DFT results

* InZr2Te4 (P2/m): r2SCAN+rVV10 elastic stiffness constant C46 -2.0 GPa
* ullmannite-type PdSbS: r2SCAN meta-GGA elastic stiffness constant C11 156 GPa, elastic stiffness constant C12 64.1 GPa, elastic stiffness constant C44 31.3 GPa
* Ti7Ni6 (R-3m): r2SCAN meta-GGA elastic stiffness constant C11 299 GPa, elastic stiffness constant C12 95.3 GPa, elastic stiffness constant C13 104 GPa, elastic stiffness constant C33 271 GPa, elastic stiffness constant C44 58.7 GPa, elastic stiffness constant C14 2.1 GPa
* Zr3InB (Pm-3m): r2SCAN meta-GGA elastic stiffness constant C11 265 GPa, elastic stiffness constant C12 46.6 GPa, elastic stiffness constant C44 71.5 GPa
* Ba4IrGa3 (Pmm2): r2SCAN meta-GGA elastic stiffness constant C44 12.8 GPa, elastic stiffness constant C55 6.2 GPa, elastic stiffness constant C66 17.0 GPa
* CrFeB (Ima2): r2SCAN meta-GGA elastic stiffness constant C44 177 GPa, elastic stiffness constant C55 196 GPa, elastic stiffness constant C66 182 GPa
* Sm3Ir4Sn13 (Pm-3n): r2SCAN meta-GGA elastic stiffness constant C11 188 GPa, elastic stiffness constant C12 55.1 GPa, elastic stiffness constant C44 49.4 GPa
* Cr(O2)F4 (P-1): r2SCAN+rVV10 elastic stiffness constant C24 -1.1 GPa, elastic stiffness constant C25 0.4 GPa, elastic stiffness constant C26 2.0 GPa, elastic stiffness constant C34 0.9 GPa, elastic stiffness constant C35 0.7 GPa, elastic stiffness constant C36 -1.6 GPa
* KTl2F7 (Cmmm): r2SCAN meta-GGA elastic stiffness constant C11 144 GPa, elastic stiffness constant C12 45.0 GPa, elastic stiffness constant C13 16.3 GPa, elastic stiffness constant C22 85.5 GPa, elastic stiffness constant C23 22.1 GPa, elastic stiffness constant C33 144 GPa
* TiTeSe4 (C2/m): r2SCAN+rVV10 elastic stiffness constant C11 39.5 GPa, elastic stiffness constant C12 10.2 GPa, elastic stiffness constant C13 28.6 GPa, elastic stiffness constant C22 110 GPa, elastic stiffness constant C23 26.1 GPa, elastic stiffness constant C33 80.8 GPa
* Nb5W (Cmmm): r2SCAN meta-GGA elastic stiffness constant C11 226 GPa, elastic stiffness constant C12 196 GPa, elastic stiffness constant C13 158 GPa, elastic stiffness constant C22 234 GPa, elastic stiffness constant C23 150 GPa, elastic stiffness constant C33 276 GPa
* Y8C3O2 (C2/m): r2SCAN meta-GGA elastic stiffness constant C11 172 GPa, elastic stiffness constant C12 47.3 GPa, elastic stiffness constant C13 36.4 GPa, elastic stiffness constant C22 170 GPa, elastic stiffness constant C23 36.2 GPa, elastic stiffness constant C33 183 GPa
* Sc4PdAl3 (P4/mmm): r2SCAN meta-GGA elastic stiffness constant C11 118 GPa, elastic stiffness constant C12 79.2 GPa, elastic stiffness constant C13 76.1 GPa, elastic stiffness constant C33 111 GPa, elastic stiffness constant C44 72.9 GPa, elastic stiffness constant C66 83.4 GPa
* Ba3Si2B6O16 (P-1): r2SCAN meta-GGA elastic stiffness constant C11 216 GPa, elastic stiffness constant C12 46.8 GPa, elastic stiffness constant C13 47.6 GPa, elastic stiffness constant C22 123 GPa, elastic stiffness constant C23 49.9 GPa, elastic stiffness constant C33 173 GPa
* Y6ZnSe5 (C2/m): r2SCAN meta-GGA elastic stiffness constant C46 19.9 GPa
* Ca2InBiAs (P2_1/m): r2SCAN+rVV10 elastic stiffness constant C11 79.3 GPa, elastic stiffness constant C12 34.5 GPa, elastic stiffness constant C13 27.1 GPa, elastic stiffness constant C22 81.7 GPa, elastic stiffness constant C23 23.8 GPa, elastic stiffness constant C33 100 GPa
* C9H14N3O10S3Sm (P-1): r2SCAN+rVV10 elastic stiffness constant C24 7.9 GPa, elastic stiffness constant C25 2.8 GPa, elastic stiffness constant C26 9.4 GPa, elastic stiffness constant C34 -4.1 GPa, elastic stiffness constant C35 -3.9 GPa, elastic stiffness constant C36 5.0 GPa
* MgHf6In (P4/mmm): r2SCAN meta-GGA elastic stiffness constant C11 162 GPa, elastic stiffness constant C12 69.8 GPa, elastic stiffness constant C13 69.7 GPa, elastic stiffness constant C33 162 GPa, elastic stiffness constant C44 71.6 GPa, elastic stiffness constant C66 70.5 GPa
* KSmPdO3 (C2/m): r2SCAN meta-GGA elastic stiffness constant C44 25.9 GPa, elastic stiffness constant C55 31.1 GPa, elastic stiffness constant C66 66.4 GPa, elastic stiffness constant C15 18.7 GPa, elastic stiffness constant C25 5.8 GPa, elastic stiffness constant C35 2.3 GPa
* LaMg8Ag4 (I4/mmm): r2SCAN meta-GGA elastic stiffness constant C11 106 GPa, elastic stiffness constant C12 27.0 GPa, elastic stiffness constant C13 30.8 GPa, elastic stiffness constant C33 112 GPa, elastic stiffness constant C44 14.2 GPa, elastic stiffness constant C66 17.2 GPa
* La5Sc (Cmmm): r2SCAN meta-GGA elastic stiffness constant C44 23.1 GPa, elastic stiffness constant C55 23.1 GPa, elastic stiffness constant C66 24.9 GPa
* Cu2B2Se3S (C2): r2SCAN meta-GGA elastic stiffness constant C44 72.2 GPa, elastic stiffness constant C55 47.5 GPa, elastic stiffness constant C66 78.8 GPa, elastic stiffness constant C15 -18.8 GPa, elastic stiffness constant C25 3.8 GPa, elastic stiffness constant C35 12.8 GPa
* B2 HfPt (Pm-3m): r2SCAN meta-GGA elastic stiffness constant C11 225 GPa, elastic stiffness constant C12 176 GPa, elastic stiffness constant C44 48.0 GPa
* ZrFe6Ge4 (R-3m): r2SCAN meta-GGA elastic stiffness constant C11 287 GPa, elastic stiffness constant C12 89.3 GPa, elastic stiffness constant C13 64.6 GPa, elastic stiffness constant C33 322 GPa, elastic stiffness constant C44 26.3 GPa, elastic stiffness constant C14 -9.1 GPa